With LDA, we obtain for a (010)-oriented Cu2SnTe3 surface in #44 (t_film = 6.4 Å) a DOS near EF (about ±0.2 eV) of 0.166 states/eV per atom.
Calculations on Ga2PdRuTi2 in #187 (at 12 GPa) with PBEsol yield a DOS near EF (about ±0.2 eV) of 0.548 states/eV per atom.